MACE-MPA-0+D3(BJ) (machine-learned potential) predicts that monoclinic Be2TeS (P2/m, No. 10) has a unit-cell volume of 151.8 Å³ and a number of formula units Z of 2.